DFT results

Within r²SCAN, Ta<sub>2</sub>TiSe<sub>4</sub> (C2/m, no. 12) is found to have an energy above the convex hull of 34 meV per atom, a cohesive energy E<sub>c</sub> of 5.41 eV per atom, a DOS at the Fermi level of 0.48 per eV per atom, an unrenormalized Sommerfeld coefficient γ<sub>0</sub> of 7.98 mJ/(mol K²), a density of 8.63 g/cm3 and a DFT+SOC formation energy of -1.023 eV per atom.
Within r²SCAN, ZrIr2Si2 (P4/nmm) is found to have an energy above the convex hull of 11 meV per atom, a cohesive energy E<sub>c</sub> of 6.86 eV per atom, a DOS at the Fermi level of 0.55 per eV per atom, an unrenormalized Sommerfeld coefficient γ<sub>0</sub> of 6.45 mJ/(mol K²), a density of 11.24 g/cm3 and a DFT+SOC formation energy of -0.992 eV per atom.